DFT results

* InGaAl₄Sb₄As₂ (space group Cm): DFT (PBEsol) cell volume V 668.8 Å³, number of formula units Z 2, volume per atom 27.87 Å³
* Ba₃Ta₂TiO₉ (space group P3̄m1): SevenNet-0 (machine-learned potential) volume of the unit cell (15 atoms) 208.4 Å³
* germanium monosulfide (space group R3m): rVV10 cell volume V (hexagonal axes) 131.2 Å³, number of atoms in the cell 6
* C₇H₇ClO₄ (space group P1̄): r²SCAN+D3(BJ) unit cell volume (38 atoms) 379.1 Å³, volume per atom 9.977 Å³
* sodium carbide (space group I4₁/acd): SevenNet-l3i5 (machine-learned potential) volume of the conventional unit cell 581.3 Å³, number of formula units Z 16
* TlMnSbI6 (space group P312): SevenNet-0 (machine-learned potential) volume of the conventional unit cell 397.0 Å³, number of formula units Z 1, volume per atom 44.12 Å³
* TaTiV2N4 (space group Pmm2): optPBE-vdW cell volume V 77.23 Å³, number of atoms in the cell 8, volume per atom 9.653 Å³
* BiAl(BO₃)₂ (space group R3̄): DFT (r2SCAN) unit-cell volume (hexagonal axes) 305.4 Å³, number of atoms in the cell 30, volume per atom 10.18 Å³
* HgZnGeSe₄ (space group I4̄): r²SCAN+rVV10 unit-cell volume (Z = 2) 351.0 Å³
* K₂PdF₃Br (space group Amm2): SevenNet-0 (machine-learned potential) unit cell volume 300.2 Å³, number of atoms in the cell 14
* V2Rh3Pt (space group Cmmm): DFT (PBEsol) (remark: doubtful: it relaxed to a cell whose proportions differ from the given one's by over 8%) cell volume V (Z = 2) 161.7 Å³
* Tl₂VO₂F₃ (space group Cm): DFT (r2SCAN) unit cell volume (16 atoms) 300.2 Å³
* Hf₅N₂ (space group C2/c): DFT-LDA cell volume V (28 atoms) 439.3 Å³
* BaPbCu₄O₄ (space group I4̄m2): hybrid DFT (HSE06) unit cell volume (Z = 2) 318.5 Å³, volume per atom 15.93 Å³
* karrooite (MgTi2O5) (space group Cmcm): SevenNet-l3i5 (machine-learned potential) unit-cell volume 374.0 Å³, number of atoms in the cell 32, volume per atom 11.69 Å³
* Ta₂V₄RhNi (space group Pm): PET-OMat-S (machine-learned potential) volume of the unit cell 115.5 Å³, number of atoms in the cell 8
* KScO₂ (space group R3̄m): PET-MAD-S 1.6 (machine-learned potential) conventional cell volume (hexagonal axes) 164.2 Å³, number of formula units Z 3
* Cs₂Sn₂Te₂Se (space group C2/m): r²SCAN+rVV10 volume of the conventional unit cell (14 atoms) 550.3 Å³
* CePbCuO₄ (space group I4mm): SevenNet-0 (machine-learned potential) unit cell volume (Z = 2) 216.5 Å³
* ilmenite-type ZnTiO3 (space group R-3): DFT (PBEsol) unit cell volume (hexagonal axes) 307.1 Å³, number of formula units Z 6
* HfFeRu₄Ge₂ (space group P4/mmm): r²SCAN+rVV10 volume of the conventional unit cell 111.9 Å³, number of atoms in the cell 8
* RbNaCu₆S₄ (space group Cmcm): DFT (r2SCAN) volume of the conventional unit cell (48 atoms) 837.1 Å³
* LaMgIO₆ (space group P312): DFT (PBE) unit cell volume (9 atoms) 125.2 Å³
* Cd₂Ge₂Te₃Se (space group R3m): r²SCAN+rVV10 unit cell volume (hexagonal axes) 699.8 Å³, number of formula units Z 3, volume per atom 29.16 Å³